crystal  symmetry  method  conventional cell volume [Å³]  number of atoms in the cell  volume per atom [Å³]
Cd2STe  P-4m2  PW91  123.5  4  30.87